According to r²SCAN+rVV10 and r²SCAN, Ba5P2O2 in Ima2 has a wavenumber ν̃ of the most intense IR line of 164 cm⁻¹, a band strength A of the most intense IR absorption of 1149 km/mol, a total IR intensity of 5853 km/mol and a max. polar LO freq. of 392 cm⁻¹. According to r²SCAN+rVV10 and r²SCAN, potassium thioantimonate (K₃SbS₄) in I-43m has a wavenumber ν̃ of the most intense IR line of 207 cm⁻¹, a band strength A of the most intense IR absorption of 752 km/mol, a total IR intensity of 1525 km/mol and a max. polar LO freq. of 378 cm⁻¹. At the r²SCAN+rVV10 and r²SCAN level, HgC₁₀N₂H₈Br₂ in Cmmm shows a wavenumber ν̃ of the most intense IR line of 1639 cm⁻¹, a band strength A of the most intense IR absorption of 327 km/mol, a total IR intensity of 1764 km/mol and a max. polar LO freq. of 3203 cm⁻¹. At the r²SCAN+U+rVV10 and HSE06 level, the cesium vanadium bromide CsVBr₃ in P6₃/mmc shows a wavenumber ν̃ of the most intense IR line of 210 cm⁻¹, a band strength A of the most intense IR absorption of 125 km/mol, a total IR intensity of 308 km/mol and a max. polar LO freq. of 256 cm⁻¹. According to r2SCAN meta-GGA, Cd3O2Cl2 in P21/c has a wavenumber ν̃ of the most intense IR line of 408 cm⁻¹, a band strength A of the most intense IR absorption of 505 km/mol, a total IR intensity of 2387 km/mol and a max. polar LO freq. of 546 cm⁻¹. According to r2SCAN meta-GGA, Zn3ScAlO6 in R3m has a wavenumber ν̃ of the most intense IR line of 316 cm⁻¹, a band strength A of the most intense IR absorption of 2437 km/mol, a total IR intensity of 7607 km/mol and a max. polar LO freq. of 736 cm⁻¹. At the r2SCAN meta-GGA level, the lanthanum hafnium oxide La₂HfO₅ in Pnma shows a wavenumber ν̃ of the most intense IR line of 303 cm⁻¹, a band strength A of the most intense IR absorption of 1024 km/mol, a total IR intensity of 7102 km/mol and a max. polar LO freq. of 755 cm⁻¹. At the r²SCAN+rVV10 and PBEsol+U level, the cesium platinum uranium sulfide Cs₂Pt₃US₆ in Fmmm shows a wavenumber ν̃ of the most intense IR line of 261 cm⁻¹, a band strength A of the most intense IR absorption of 443 km/mol, a total IR intensity of 1489 km/mol and a max. polar LO freq. of 346 cm⁻¹. According to r²SCAN+U and HSE06, β-manganese tetraborate has a wavenumber ν̃ of the most intense IR line of 1154 cm⁻¹, a band strength A of the most intense IR absorption of 2009 km/mol, a total IR intensity of 11953 km/mol and a max. polar LO freq. of 1363 cm⁻¹. According to r²SCAN+rVV10 and r²SCAN, the potassium beryllium phosphide K₄BeP₂ in R-3m has a wavenumber ν̃ of the most intense IR line of 878 cm⁻¹, a band strength A of the most intense IR absorption of 769 km/mol, a total IR intensity of 1712 km/mol and a max. polar LO freq. of 900 cm⁻¹. According to r²SCAN+U and HSE06, AgVP₂O₇ in P2₁/c has a wavenumber ν̃ of the most intense IR line of 1062 cm⁻¹, a band strength A of the most intense IR absorption of 2175 km/mol, a total IR intensity of 9781 km/mol and a max. polar LO freq. of 1253 cm⁻¹. According to r²SCAN+U+rVV10 and HSE06, iron(II) hydrazinium sulfate (Fe(N₂H₅)₂(SO₄)₂) in P-1 has a wavenumber ν̃ of the most intense IR line of 3087 cm⁻¹, a band strength A of the most intense IR absorption of 2532 km/mol, a total IR intensity of 16981 km/mol and a max. polar LO freq. of 3468 cm⁻¹. According to r²SCAN+rVV10 and r²SCAN, Mg3ZnTe4 in P-43m has a wavenumber ν̃ of the most intense IR line of 243 cm⁻¹, a band strength A of the most intense IR absorption of 1214 km/mol, a total IR intensity of 1871 km/mol and a max. polar LO freq. of 296 cm⁻¹. According to r2SCAN meta-GGA, CaSbAsO₆ in P-31c has a wavenumber ν̃ of the most intense IR line of 526 cm⁻¹, a band strength A of the most intense IR absorption of 2552 km/mol, a total IR intensity of 5875 km/mol and a max. polar LO freq. of 734 cm⁻¹. According to r²SCAN+rVV10 and r²SCAN, Sn3GeSe4 in Pm has a wavenumber ν̃ of the most intense IR line of 125 cm⁻¹, a band strength A of the most intense IR absorption of 920 km/mol, a total IR intensity of 3015 km/mol and a max. polar LO freq. of 217 cm⁻¹. At the r2SCAN meta-GGA level, the zinc molybdenum oxide ZnMo₂O₇ in P2₁ shows a wavenumber ν̃ of the most intense IR line of 795 cm⁻¹, a band strength A of the most intense IR absorption of 2926 km/mol, a total IR intensity of 8470 km/mol and a max. polar LO freq. of 996 cm⁻¹.